DFT results

Within DFT-r2SCAN, the (011) surface of Na4AuTl (Fmmm) (ending in Na over Na and Na) is found to have an outward shift δz of outer Na atoms with respect to mid-slab of 0.06 Å.

the (010) Ag$_{4}$La$_{3}$Si$_{4}$ surface (No. 71) (Ag4La3Si4-terminated, with Ag4La3Si4 beneath) was studied in DFT-r2SCAN, where its outward shift δz of outer Ag atoms with respect to mid-slab equals -0.08 Å.

Within DFT-r2SCAN, the (010) PdY surface (No. 63) (Y-terminated, with Pd beneath) is found to have an outward shift δz of outer Y atoms with respect to mid-slab of -0.09 Å.

The (001) surface of Cr5B2P (I4/mcm) (ending in half a plane of P over 2 Cr) was studied in DFT-r2SCAN, where its outward shift δz of outer P atoms with respect to mid-slab equals 0.00 Å.

The (112) surface of LuNiGa4 (Cmcm) (ending in Ga over Ni) was studied in DFT-r2SCAN, where its outward shift δz of outer Ga atoms with respect to mid-slab equals -0.08 Å.

Within DFT-r2SCAN, the (010) surface of BiCu3S3 (P212121) (ending in CuS over Cu) is found to have an outward shift δz of outer S atoms with respect to mid-slab of 0.22 Å and an outward shift δz of outer Cu atoms with respect to mid-slab of -0.68 Å.

Within r2SCAN+rVV10, the (710) Sc$_{3}$Cu$_{2}$CsTe$_{6}$ surface (No. 12) (CuTe-terminated, with CsSc$_{3}$Te$_{4}$ beneath) is found to have an outward shift δz of outer Cu atoms with respect to mid-slab of -0.58 Å and an outward shift δz of outer Te atoms with respect to mid-slab of 0.06 Å.

the (10-10) D019 GaTi$_{3}$ surface (No. 194) (TiGa-terminated, with 2 Ti beneath) was studied in DFT-r2SCAN, where its outward shift δz of outer Ga atoms with respect to mid-slab equals -0.05 Å and its outward shift δz of outer Ti atoms with respect to mid-slab equals 0.03 Å.

The (010) surface of Ga2TaSbO8 (Cmmm) (ending in 2 O over Ga2TaSbO4) was studied in DFT-r2SCAN, where its outward shift δz of outer O atoms with respect to mid-slab equals 0.02 Å.

Within DFT-r2SCAN, the (11-20) surface of KAs4O6(N3) (P6/mmm) (ending in half a plane of O over KAs4O2N3) is found to have an outward shift δz of outer O atoms with respect to mid-slab of -0.48 Å.

Within DFT-r2SCAN, the (001) AgYSe$_{2}$ surface (No. 19) (Se-terminated, with YAg, Se and Se beneath) is found to have an outward shift δz of outer Se atoms with respect to mid-slab of 0.16 Å.

Within DFT-r2SCAN, the (110) surface of Mo3Ir (Pm-3n) (ending in half a plane of Mo over Mo and Ir) is found to have an outward shift δz of outer Mo atoms with respect to mid-slab of -0.26 Å.

Within r2SCAN+U, the (01-12) Nb$_{2}$NiBa$_{3}$O$_{9}$ surface (No. 164) (terminated by half a layer of O, with Ba beneath) is found to have an outward shift δz of outer O atoms with respect to mid-slab of 0.39 Å.

The (101) surface of L10 CoPt (P4/mmm) (ending in CoPt over CoPt) was studied in DFT-r2SCAN, where its outward shift δz of outer Co atoms with respect to mid-slab equals -0.09 Å and its outward shift δz of outer Pt atoms with respect to mid-slab equals 0.00 Å.

the (1-10) Ni$_{9}$O$_{10}$ surface (No. 2) (O-terminated, with Ni, O, Ni and O beneath) was studied in r2SCAN+U, where its outward shift δz of outer O atoms with respect to mid-slab equals -0.06 Å.

Within r2SCAN+rVV10, the (010) InZnAgTe$_{3}$ surface (No. 8) (InZnAgTe3-terminated, with InZnAgTe3 beneath) is found to have an outward shift δz of outer Ag atoms with respect to mid-slab of -0.60 Å, an outward shift δz of outer Zn atoms with respect to mid-slab of -0.65 Å and an outward shift δz of outer In atoms with respect to mid-slab of -0.59 Å.

The (010) surface of CdZnTeSe (Cc) (ending in CdTe over ZnSe) was studied in r2SCAN+rVV10, where its outward shift δz of outer Cd atoms with respect to mid-slab equals -0.55 Å and its outward shift δz of outer Te atoms with respect to mid-slab equals 0.25 Å.

the (110) Heusler InMnPd$_{2}$ surface (InMnPd2-terminated, with InMnPd2 beneath) was studied in DFT-r2SCAN, where its outward shift δz of outer Pd atoms with respect to mid-slab equals -0.15 Å, its outward shift δz of outer Mn atoms with respect to mid-slab equals -0.04 Å and its outward shift δz of outer In atoms with respect to mid-slab equals 0.17 Å.

Within DFT-r2SCAN, the (010) surface of GdAu (Cmcm) (ending in Gd over Au) is found to have an outward shift δz of outer Gd atoms with respect to mid-slab of -0.10 Å.

Within DFT-r2SCAN, the (110) cubic Al$_{3}$Zr surface (terminated by half a layer of ZrAl, with 2 Al beneath) is found to have an outward shift δz of outer Al atoms with respect to mid-slab of 0.01 Å and an outward shift δz of outer Zr atoms with respect to mid-slab of -0.15 Å.

The (100) surface of MnP-type IrSi (Pnma) (ending in half a plane of Ir over Si) was studied in DFT-r2SCAN, where its outward shift δz of outer Ir atoms with respect to mid-slab equals -0.15 Å.

the (10-10) NiZnSrF$_{6}$ surface (No. 163) (terminated by 4 F, with ZnNi beneath) was studied in r2SCAN+U, where its outward shift δz of outer F atoms with respect to mid-slab equals 0.02 Å.

The (20-1) surface of La3NiPd (C2/m) (ending in La over La, La and Ni) was studied in DFT-r2SCAN, where its outward shift δz of outer La atoms with respect to mid-slab equals -0.14 Å.

the (100) Hf$_{3}$Si$_{2}$ surface (No. 127) (terminated by half a layer of Hf, with Si beneath) was studied in DFT-r2SCAN, where its outward shift δz of outer Hf atoms with respect to mid-slab equals -0.14 Å.